Computed values

Sc3Co (Pnma)
functional: r2SCAN meta-GGA
energy above hull: 19 meV/atom
cohesive energy: 4.33 eV/atom
states at Fermi level: 0.99 per eV per atom
unenhanced Sommerfeld coefficient: 9.32 mJ/(mol K²)
density: 3.99 g/cm³

ordered PdSn0.5Si0.5 (P2_1/m)
functional: r2SCAN meta-GGA
energy above hull: 33 meV/atom
cohesive energy: 4.51 eV/atom
states at Fermi level: 0.30 per eV per atom
unenhanced Sommerfeld coefficient: 1.40 mJ/(mol K²)
density: 8.60 g/cm³
formation energy with spin-orbit coupling: -0.475 eV/atom

In5MgSc6 (Immm)
functional: r2SCAN meta-GGA
energy above hull: 28 meV/atom
cohesive energy: 3.63 eV/atom
states at Fermi level: 0.58 per eV per atom
unenhanced Sommerfeld coefficient: 16.6 mJ/(mol K²)
density: 5.39 g/cm³

Cu6RhNi2 (P-6m2)
functional: r2SCAN meta-GGA
energy above hull: 95 meV/atom
cohesive energy: 4.14 eV/atom
states at Fermi level: 0.54 per eV per atom
unenhanced Sommerfeld coefficient: 11.34 mJ/(mol K²)
density: 9.46 g/cm³

ordered Mg0.5Zn0.5 (Pmma)
functional: r2SCAN meta-GGA
energy above hull: 46 meV/atom
cohesive energy: 1.67 eV/atom
states at Fermi level: 0.27 per eV per atom
unenhanced Sommerfeld coefficient: 0.63 mJ/(mol K²)
density: 4.31 g/cm³

AlZnSc (P6_3/mmc)
functional: r2SCAN meta-GGA
energy above hull: 16 meV/atom
cohesive energy: 3.50 eV/atom
states at Fermi level: 0.56 per eV per atom
unenhanced Sommerfeld coefficient: 3.99 mJ/(mol K²)
density: 4.30 g/cm³

IrRu4Ni (Amm2)
functional: r2SCAN meta-GGA
energy above hull: 68 meV/atom
cohesive energy: 6.13 eV/atom
states at Fermi level: 0.82 per eV per atom
unenhanced Sommerfeld coefficient: 11.52 mJ/(mol K²)
density: 13.74 g/cm³
formation energy with spin-orbit coupling: 0.025 eV/atom

Al4ZnPt3Y2 (P-4m2)
functional: r2SCAN meta-GGA
energy above hull: 33 meV/atom
cohesive energy: 5.15 eV/atom
states at Fermi level: 0.58 per eV per atom
unenhanced Sommerfeld coefficient: 13.7 mJ/(mol K²)
density: 8.48 g/cm³
formation energy with spin-orbit coupling: -1.034 eV/atom

Mn2BaAsN2 (P-1)
functional: r2SCAN meta-GGA
energy above hull: 187 meV/atom
cohesive energy: 4.13 eV/atom
states at Fermi level: 0.10 per eV per atom
unenhanced Sommerfeld coefficient: 1.32 mJ/(mol K²)
density: 4.95 g/cm³

Co4TaHf (F-43m)
functional: r2SCAN meta-GGA
energy above hull: 78 meV/atom
cohesive energy: 5.69 eV/atom
states at Fermi level: 0.80 per eV per atom
unenhanced Sommerfeld coefficient: 11.34 mJ/(mol K²)
density: 12.48 g/cm³
formation energy with spin-orbit coupling: -0.157 eV/atom

Hf2InGa (P4/mmm)
functional: r2SCAN meta-GGA
energy above hull: 64 meV/atom
cohesive energy: 4.86 eV/atom
states at Fermi level: 0.56 per eV per atom
unenhanced Sommerfeld coefficient: 5.28 mJ/(mol K²)
density: 11.42 g/cm³
formation energy with spin-orbit coupling: -0.367 eV/atom

Ga6IrSr (P4/mmm)
functional: r2SCAN meta-GGA
energy above hull: 16 meV/atom
cohesive energy: 3.72 eV/atom
states at Fermi level: 0.33 per eV per atom
unenhanced Sommerfeld coefficient: 6.24 mJ/(mol K²)
density: 7.53 g/cm³
formation energy with spin-orbit coupling: -0.468 eV/atom

PtIrRuTi (Pmmm)
functional: r2SCAN meta-GGA
energy above hull: 29 meV/atom
cohesive energy: 6.64 eV/atom
states at Fermi level: 0.78 per eV per atom
unenhanced Sommerfeld coefficient: 7.36 mJ/(mol K²)
density: 15.5 g/cm³
formation energy with spin-orbit coupling: -0.690 eV/atom

Ag2Sr3O4Br2 (I4/mmm)
functional: r2SCAN+rVV10
energy above hull: 0.0 meV/atom
cohesive energy: 4.35 eV/atom
states at Fermi level: 0.12 per eV per atom
unenhanced Sommerfeld coefficient: 3.2 mJ/(mol K²)
density: 5.82 g/cm³

SnAg3 (Imm2)
functional: r2SCAN meta-GGA
energy above hull: 61 meV/atom
cohesive energy: 2.91 eV/atom
states at Fermi level: 0.27 per eV per atom
unenhanced Sommerfeld coefficient: 2.60 mJ/(mol K²)
density: 9.66 g/cm³
formation energy with spin-orbit coupling: 0.064 eV/atom
observed: SnAg3 (Pmmn): density 9.83 g/cm³ (aged filings), formation enthalpy -16.8 kJ/mol (298 K)

Cu3IrMg2 (R-3m)
functional: r2SCAN meta-GGA
energy above hull: 0.0 meV/atom
cohesive energy: 3.92 eV/atom
states at Fermi level: 0.42 per eV per atom
unenhanced Sommerfeld coefficient: 5.94 mJ/(mol K²)
density: 8.26 g/cm³
formation energy with spin-orbit coupling: -0.213 eV/atom